formula, space group, case, method, remark, result
Sr4Nb2O9, P63/m, conduction electrons, HSE06 + SOC, -, "max. power factor/τ (Seebeck magnitude ≥ 100 μV/K, T = 300 K) 4.6 ×10¹⁰ W/(m K² s)"
PtSnTe, Pca21, conduction electrons, HSE06 + SOC, -, peak relaxation-time-normalized power factor at 300 K 6.3 ×10¹⁰ W/(m K² s); peak relaxation-time-normalized power factor at 600 K 23 ×10¹⁰ W/(m K² s); peak relaxation-time-normalized power factor at 900 K 47 ×10¹⁰ W/(m K² s)
CdIn4As4Se, R3m, electrons, r2SCAN + SOC, "The undoped crystal's own electrons and holes change the coefficient by 10 μV/K or more up to 10¹⁸ per cm³ at 600 K and up to 10¹⁸ at 900 K, and the second set's often at heavier doping and lower temperature too. Those values hang on the gap, and on giving electrons and holes the same relaxation time. r2SCAN usually makes a gap too narrow. HSE06 gives these bands a gap of 0.35 eV", peak relaxation-time-normalized power factor at 300 K 0.45 ×10¹⁰ W/(m K² s); peak relaxation-time-normalized power factor at 600 K 1.7 ×10¹⁰ W/(m K² s); peak relaxation-time-normalized power factor at 900 K 3.4 ×10¹⁰ W/(m K² s)
Y2MgSe4, Fd-3m, electrons, r2SCAN + SOC, -, peak relaxation-time-normalized power factor at 300 K 2.5 ×10¹⁰ W/(m K² s); peak relaxation-time-normalized power factor at 600 K 8.9 ×10¹⁰ W/(m K² s); peak relaxation-time-normalized power factor at 900 K 22 ×10¹⁰ W/(m K² s)
SrCa3Hf4O12, Pm, conduction electrons, r2SCAN + SOC, -, "max. power factor/τ (Seebeck magnitude ≥ 100 μV/K, T = 300 K) 6.7 ×10¹⁰ W/(m K² s)"
LiSrSb, Pnma, holes, r2SCAN + SOC, "The undoped crystal's own electrons and holes change the coefficient by 10 μV/K or more up to 10¹⁸ per cm³ at 900 K, and the second set's often at heavier doping and lower temperature too. Those values hang on the gap, and on giving electrons and holes the same relaxation time. r2SCAN usually makes a gap too narrow. HSE06 gives these bands a gap of 1.01 eV", peak relaxation-time-normalized power factor at 300 K 3.2 ×10¹⁰ W/(m K² s); peak relaxation-time-normalized power factor at 600 K 10 ×10¹⁰ W/(m K² s); peak relaxation-time-normalized power factor at 900 K 19 ×10¹⁰ W/(m K² s)
Rb2(N3)I, P4/mbm, holes, r2SCAN + SOC, -, peak relaxation-time-normalized power factor at 300 K 29 ×10¹⁰ W/(m K² s); peak relaxation-time-normalized power factor at 600 K 44 ×10¹⁰ W/(m K² s); peak relaxation-time-normalized power factor at 900 K 46 ×10¹⁰ W/(m K² s)
C11b tungsten disilicide, -, conduction electrons, HSE06 + SOC, -, peak relaxation-time-normalized power factor at 300 K 0.0051 ×10¹⁰ W/(m K² s); peak relaxation-time-normalized power factor at 600 K 0.064 ×10¹⁰ W/(m K² s); peak relaxation-time-normalized power factor at 900 K 0.55 ×10¹⁰ W/(m K² s)
CdC5ONH5Cl2, C2/c, holes, r2SCAN + SOC, -, peak relaxation-time-normalized power factor at 300 K 9.4 ×10¹⁰ W/(m K² s); peak relaxation-time-normalized power factor at 600 K 12 ×10¹⁰ W/(m K² s); peak relaxation-time-normalized power factor at 900 K 11 ×10¹⁰ W/(m K² s)
LiSrBi, Pnma, holes, HSE06 + SOC, -, "max. power factor/τ (Seebeck magnitude ≥ 100 μV/K, T = 300 K) 2.6 ×10¹⁰ W/(m K² s)"
BeGeN2, I-42d, electrons, r2SCAN + SOC, -, peak relaxation-time-normalized power factor at 300 K 7.7 ×10¹⁰ W/(m K² s); peak relaxation-time-normalized power factor at 600 K 24 ×10¹⁰ W/(m K² s); peak relaxation-time-normalized power factor at 900 K 47 ×10¹⁰ W/(m K² s)
YCu4In, F-43m, conduction electrons, HSE06 + SOC, -, peak relaxation-time-normalized power factor at 300 K 3.3 ×10¹⁰ W/(m K² s); peak relaxation-time-normalized power factor at 600 K 14 ×10¹⁰ W/(m K² s); peak relaxation-time-normalized power factor at 900 K 36 ×10¹⁰ W/(m K² s)
defect chalcopyrite cadmium aluminum selenide, I-4, holes, HSE06 + SOC, -, peak relaxation-time-normalized power factor at 300 K 18 ×10¹⁰ W/(m K² s); peak relaxation-time-normalized power factor at 600 K 36 ×10¹⁰ W/(m K² s); peak relaxation-time-normalized power factor at 900 K 44 ×10¹⁰ W/(m K² s)
Cs2HfF6, P-3m1, electrons, HSE06 + SOC, -, peak relaxation-time-normalized power factor at 300 K 2.8 ×10¹⁰ W/(m K² s); peak relaxation-time-normalized power factor at 600 K 6.2 ×10¹⁰ W/(m K² s); peak relaxation-time-normalized power factor at 900 K 9.6 ×10¹⁰ W/(m K² s)
Ag2CdSiTe2Se2, Fmm2, holes, HSE06 + SOC, -, peak relaxation-time-normalized power factor at 300 K 15 ×10¹⁰ W/(m K² s); peak relaxation-time-normalized power factor at 600 K 36 ×10¹⁰ W/(m K² s); peak relaxation-time-normalized power factor at 900 K 50 ×10¹⁰ W/(m K² s)
rock-salt CaS, Fm-3m, holes, r2SCAN + SOC, -, "max. power factor/τ (Seebeck magnitude ≥ 100 μV/K, T = 300 K) 9.0 ×10¹⁰ W/(m K² s)"
magnesium sesquicarbide, Pnnm, holes, HSE06 + SOC, -, peak relaxation-time-normalized power factor at 300 K 12 ×10¹⁰ W/(m K² s); peak relaxation-time-normalized power factor at 600 K 34 ×10¹⁰ W/(m K² s); peak relaxation-time-normalized power factor at 900 K 62 ×10¹⁰ W/(m K² s)
barium tetragermanate-type BaSi4O9, P321, holes, HSE06 + SOC, -, peak relaxation-time-normalized power factor at 300 K 11 ×10¹⁰ W/(m K² s); peak relaxation-time-normalized power factor at 600 K 17 ×10¹⁰ W/(m K² s); peak relaxation-time-normalized power factor at 900 K 19 ×10¹⁰ W/(m K² s)
silver tetrachloroaurate, C2/c, conduction electrons, r2SCAN + SOC, "The undoped crystal's own electrons and holes change the coefficient by 10 μV/K or more up to 10¹⁸ per cm³ at 600 K and up to 10¹⁹ at 900 K, and the second set's often at heavier doping and lower temperature too. Those values hang on the gap, and on giving electrons and holes the same relaxation time. r2SCAN usually makes a gap too narrow. HSE06 gives these bands a gap of 1.83 eV", peak relaxation-time-normalized power factor at 300 K 5.5 ×10¹⁰ W/(m K² s); peak relaxation-time-normalized power factor at 600 K 11 ×10¹⁰ W/(m K² s); peak relaxation-time-normalized power factor at 900 K 14 ×10¹⁰ W/(m K² s)
Nd2HgO4, C2/m, holes, r2SCAN + SOC, -, peak relaxation-time-normalized power factor at 300 K 13 ×10¹⁰ W/(m K² s); peak relaxation-time-normalized power factor at 600 K 13 ×10¹⁰ W/(m K² s); peak relaxation-time-normalized power factor at 900 K 14 ×10¹⁰ W/(m K² s)
wurtzite silicon carbide, -, conduction electrons, HSE06 + SOC, -, peak relaxation-time-normalized power factor at 300 K 5.1 ×10¹⁰ W/(m K² s); peak relaxation-time-normalized power factor at 600 K 14 ×10¹⁰ W/(m K² s); peak relaxation-time-normalized power factor at 900 K 40 ×10¹⁰ W/(m K² s)
Ba4ZrTi3O12, R-3m, holes, r2SCAN + SOC, -, peak relaxation-time-normalized power factor at 300 K 5.9 ×10¹⁰ W/(m K² s); peak relaxation-time-normalized power factor at 600 K 16 ×10¹⁰ W/(m K² s); peak relaxation-time-normalized power factor at 900 K 23 ×10¹⁰ W/(m K² s)
Mg4TiN4, P-1, electrons, HSE06 + SOC, -, peak relaxation-time-normalized power factor at 300 K 3.0 ×10¹⁰ W/(m K² s); peak relaxation-time-normalized power factor at 600 K 8.2 ×10¹⁰ W/(m K² s); peak relaxation-time-normalized power factor at 900 K 14 ×10¹⁰ W/(m K² s)
MgPdF6, P-31c, electrons, HSE06 + SOC, -, peak relaxation-time-normalized power factor at 300 K 23 ×10¹⁰ W/(m K² s); peak relaxation-time-normalized power factor at 600 K 33 ×10¹⁰ W/(m K² s); peak relaxation-time-normalized power factor at 900 K 33 ×10¹⁰ W/(m K² s)
SrTi2O5, C2, conduction electrons, r2SCAN + SOC, -, peak relaxation-time-normalized power factor at 300 K 4.8 ×10¹⁰ W/(m K² s); peak relaxation-time-normalized power factor at 600 K 12 ×10¹⁰ W/(m K² s); peak relaxation-time-normalized power factor at 900 K 19 ×10¹⁰ W/(m K² s)
MgGaAlS4, I-4, conduction electrons, r2SCAN + SOC, -, "max. power factor/τ (Seebeck magnitude ≥ 100 μV/K, T = 300 K) 2.4 ×10¹⁰ W/(m K² s)"
CdZnSe2, P-4m2, holes, r2SCAN + SOC, -, peak relaxation-time-normalized power factor at 300 K 6.9 ×10¹⁰ W/(m K² s); peak relaxation-time-normalized power factor at 600 K 24 ×10¹⁰ W/(m K² s); peak relaxation-time-normalized power factor at 900 K 50 ×10¹⁰ W/(m K² s)
Ag3AsSe4, I-42m, electrons, HSE06 + SOC, -, "max. power factor/τ (Seebeck magnitude ≥ 100 μV/K, T = 300 K) 1.1 ×10¹⁰ W/(m K² s); max. power factor/τ (Seebeck magnitude ≥ 100 μV/K, T = 600 K) 3.7 ×10¹⁰ W/(m K² s)"
Cu3NbTe3Se, R3m, holes, r2SCAN + SOC, "The undoped crystal's own electrons and holes change the coefficient by 10 μV/K or more up to 10¹⁸ per cm³ at 900 K, and the second set's often at heavier doping and lower temperature too. Those values hang on the gap, and on giving electrons and holes the same relaxation time. r2SCAN usually makes a gap too narrow. HSE06 gives these bands a gap of 1.40 eV", peak relaxation-time-normalized power factor at 300 K 6.8 ×10¹⁰ W/(m K² s); peak relaxation-time-normalized power factor at 600 K 21 ×10¹⁰ W/(m K² s); peak relaxation-time-normalized power factor at 900 K 35 ×10¹⁰ W/(m K² s)
Sr3Ga2N4, C2/c, holes, r2SCAN + SOC, -, peak relaxation-time-normalized power factor at 300 K 7.1 ×10¹⁰ W/(m K² s); peak relaxation-time-normalized power factor at 600 K 16 ×10¹⁰ W/(m K² s); peak relaxation-time-normalized power factor at 900 K 25 ×10¹⁰ W/(m K² s)
Pb3Ga3Ge2SbO14, P321, holes, HSE06 + SOC, -, peak relaxation-time-normalized power factor at 300 K 7.0 ×10¹⁰ W/(m K² s); peak relaxation-time-normalized power factor at 600 K 10 ×10¹⁰ W/(m K² s); peak relaxation-time-normalized power factor at 900 K 10 ×10¹⁰ W/(m K² s)
BaSrHf2O6, I-42m, conduction electrons, HSE06 + SOC, -, "max. power factor/τ (Seebeck magnitude ≥ 100 μV/K, T = 300 K) 7.1 ×10¹⁰ W/(m K² s); max. power factor/τ (Seebeck magnitude ≥ 100 μV/K, T = 600 K) 26 ×10¹⁰ W/(m K² s)"